Calculated properties

monoclinic titanium gallium carbide (Ti3GaC) (P2/m) by r2SCAN meta-GGA -> interband ε2 (0.5 eV) 41, interband ε2 (0.75 eV) 24, interband ε2 (1 eV) 22, interband ε2 (1.25 eV) 21, interband ε2 (1.5 eV) 21, interband ε2 (2 eV) 22
orthorhombic Zr4Rh3Cu intermetallic (Pmmm) by r2SCAN meta-GGA -> interband ε2 (0.5 eV) 51, interband ε2 (0.75 eV) 51, interband ε2 (1 eV) 43, interband ε2 (1.25 eV) 31, interband ε2 (1.5 eV) 22, interband ε2 (2 eV) 11
tetragonal lanthanum gold gallium silicide (LaAu2GaSi) (P4/nmm) by r2SCAN meta-GGA -> interband ε2 (3 eV) 12, interband ε2 (5 eV) 7.2
cubic ZrTa2 intermetallic (Fd-3m) by r2SCAN meta-GGA -> interband ε2 (0.5 eV) 83, interband ε2 (0.75 eV) 27, interband ε2 (1 eV) 32, interband ε2 (1.25 eV) 32, interband ε2 (1.5 eV) 26, interband ε2 (2 eV) 25
rhombohedral Y2Fe3Co intermetallic (R-3m) by r2SCAN meta-GGA -> interband ε2 (0.5 eV) 41, interband ε2 (0.75 eV) 38, interband ε2 (1 eV) 42, interband ε2 (1.25 eV) 43, interband ε2 (1.5 eV) 33, interband ε2 (2 eV) 21
SrCa5Zn4 (P4/mmm) by r2SCAN meta-GGA -> interband ε2 (0.5 eV) 52, interband ε2 (0.75 eV) 24, interband ε2 (1 eV) 12, interband ε2 (1.25 eV) 8.1, interband ε2 (1.5 eV) 12, interband ε2 (2 eV) 6.1
rhombohedral lanthanum platinum antimonide (La3Pt8Sb) (R3m) by r2SCAN meta-GGA -> interband ε2 (3 eV) 17, interband ε2 (5 eV) 9.5
monoclinic Pd2Ag5Au4 intermetallic (P2/m) by r2SCAN meta-GGA -> interband ε2 (0.5 eV) 50, interband ε2 (0.75 eV) 35, interband ε2 (1 eV) 30, interband ε2 (1.25 eV) 23, interband ε2 (1.5 eV) 19, interband ε2 (2 eV) 14
tetragonal Sc4AuIn3 intermetallic (P4/mmm) by r2SCAN meta-GGA -> interband ε2 (0.5 eV) 40, interband ε2 (0.75 eV) 32, interband ε2 (1 eV) 32, interband ε2 (1.25 eV) 24, interband ε2 (1.5 eV) 17, interband ε2 (2 eV) 16
monoclinic strontium nickel antimonide (Sr2NiSb2) (C2/m) by r2SCAN+rVV10 -> interband ε2 (0.5 eV) 12, interband ε2 (0.75 eV) 7.3, interband ε2 (1 eV) 5.0, interband ε2 (1.25 eV) 12, interband ε2 (1.5 eV) 14, interband ε2 (2 eV) 12
tetragonal Sr2Pd3Zn4Al intermetallic (P-4m2) by r2SCAN meta-GGA -> interband ε2 (3 eV) 6.5, interband ε2 (5 eV) 3.7
orthorhombic Mg6Au5Sn intermetallic (Immm) by r2SCAN meta-GGA -> interband ε2 (3 eV) 2.9, interband ε2 (5 eV) 3.3
cubic ThBi intermetallic (Pm-3m) by r2SCAN+rVV10 -> interband ε2 (0.5 eV) 17, interband ε2 (0.75 eV) 18, interband ε2 (1 eV) 17, interband ε2 (1.25 eV) 16, interband ε2 (1.5 eV) 16, interband ε2 (2 eV) 20
tetragonal Sr2Mg4Sn3Bi intermetallic (P-4m2) by r2SCAN meta-GGA -> interband ε2 (3 eV) 20, interband ε2 (5 eV) 4.8
hexagonal SnMo4GeC2 (P-6m2) by r2SCAN meta-GGA -> interband ε2 (3 eV) 12, interband ε2 (5 eV) 15
rhombohedral YbAu3Ga7 intermetallic (R-3c) by r2SCAN meta-GGA -> interband ε2 (3 eV) 16, interband ε2 (5 eV) 5.6